* HfTaNbC3 (C2/m, No. 12): r²SCAN unit cell volume (Z = 4) 277.4 Å³, volume per atom 11.56 Å³